Within r2SCAN+D3(BJ), a neutral Ca interstitial in antiperovskite Ca3NTl (40 atoms per supercell) is found to have a D(E) averaged from about 0.4 eV below to about 0.4 eV above EF of 0.610 states/eV per atom.
Antisite S on the Ga sublattice in tetragonal Ag2BGaS4 (space group I-4) (growth conditions giving the lowest defect formation energy) was studied in r2SCAN with HSE06 band edges, where its formation energy (charge +1, Fermi level at VBM) equals 1.97 eV, its formation energy (charge 0, Fermi level at VBM) equals 2.16 eV, its formation energy (charge -1, Fermi level at VBM) equals 3.18 eV, its formation energy (charge -2, Fermi level at VBM) equals 5.05 eV and its formation energy (charge -3, Fermi level at VBM) equals 7.00 eV.
The (110) surface of cubic lanthanum arsenide (La4As3) (space group I-43d) (As termination above LaAs) was studied in r2SCAN+rVV10, where its work function equals 3.32 eV.
Pd3Sn(110) covered by Rh2P(110) was studied in r2SCAN+rVV10, where its work of separation equals 3.36 J/m², its smallest cross-interface atomic separation equals 2.18 Å and its ΔΦ (Rh2P relative to Pd3Sn) equals 0.56 eV.
triclinic Ag2BaS3SeV (space group P1) was studied in r²SCAN, where its shear modulus of elasticity equals 15.2 GPa, its elastic modulus equals 40.0 GPa, its Poisson ratio (ν) equals 0.32, its ρ_calc equals 4.93 g/cm³, its bulk modulus under hydrostatic loading equals 35.6 GPa and its elastic anisotropy (universal index) equals 0.47.
The Nb 3d core level of hexagonal tin niobium sulfide (SnNb3S6) (space group P6_322) (reference: niobium, in space group 229) was studied in r²SCAN, where its core-level binding energy referenced to the Fermi level equals 203.41 eV, its core-electron binding energy shift (ΔCEBE) equals 1.11 eV, its core-level binding energy shift due to initial-state effects equals 1.12 eV and its final-state contribution to the CLS equals -0.02 eV.
Within r2SCAN+rVV10, tetragonal strontium palladium silver antimonide (SrPdAgSb2) (space group I-4m2) is found to have an electronic density of states at the Fermi level N(EF) of 0.24 per eV per atom.
Within r²SCAN, monoclinic sodium protactinium iridium oxide (Na2PaIrO6) (space group C2/m) is found to have a Bader volume averaged over Na sites of 8.6 Å³, a Bader volume averaged over Pa sites of 15.7 Å³, a Bader volume averaged over Ir sites of 11.3 Å³ and a Bader volume averaged over O sites of 14.1 Å³.
Within HSE, rhombohedral strontium lutetium oxide (Sr3Lu4O9) (space group R32) is found to have a calculated band gap of 4.75 eV.
Within GGA-PBEsol, Mg4CdO5 (space group I4/m) (on the lattice of Mg4ZnO5) is found to have a calculated minimum vertical band gap of 3.769 eV.
orthorhombic calcium yttrium oxide (CaY2O4) (space group Pnma) (T = 300 K) was studied in r²SCAN, where its frequency at which the normalised accumulated lattice thermal conductivity reaches 50% equals 82 cm-1 and its frequency at which the normalised accumulated lattice thermal conductivity reaches 90% equals 241 cm-1.
Within r²SCAN, Al in place of Si at the interface of ZrSi2(010) on Si(001) (1.69×10¹⁴ per cm²) (remark: an idealized interface; this method failed its lab check) is found to have a change in n-type Schottky barrier height (doped − undoped) of 0.05 eV.
Within r²SCAN, In2BNP2 (space group Cm) is found to have a shortest In–neighbor distance in the first coordination shell of 2.204 Å and a largest In–ligand distance in the first coordination shell of 2.218 Å.
HfSi on Si(110), with segregated Ge was studied in r2SCAN with HSE06 band edges (remark: this method failed its lab check), where its barrier height ΦBn equals 0.35 eV and its barrier height ΦBp equals 0.77 eV.
Within r²SCAN, orthorhombic magnesium silicide (space group Pnma) is found to have a Mg RMS displacement per axis at 0 K of 0.064 Å and a Si RMS displacement per axis at 0 K of 0.056 Å.
TiPtBi (space group R-3m) was studied in r2SCAN+rVV10, where its first-neighbor distance r(Ti–Pt) equals 2.45 Å and its first-neighbor distance r(Pt–Bi) equals 2.85 Å.